DFT results

PBEsol+DMFT gives Ir2NiO6 (P42/mnm) a Sommerfeld coefficient of 21.681 mJ/(mol K²).
r2SCAN gives MnPd4Al5 (P4/mmm) a distance to the convex hull of 40 meV/atom, an E_coh per atom of 4.53 eV/atom, a density of states at the Fermi energy of 0.34 per eV per atom, a γ_band of 8.1 mJ/(mol K²) and a ρ_calc of 7.20 g/cm3.
r2SCAN gives Ca2RhTiO6 (P2_1/c) a S_vib(50 K) of 6 J/(mol K), a S_vib(100 K) of 37 J/(mol K), a S_vib(200 K) of 118 J/(mol K), a S_vib(298 K) of 189 J/(mol K), a S_vib(600 K) of 342 J/(mol K) and a S_vib(1000 K) of 465 J/(mol K).
PBEsol+DMFT predicts that WMoSi (Pmmn) has a Sommerfeld coefficient of 4.014 mJ/(mol K²).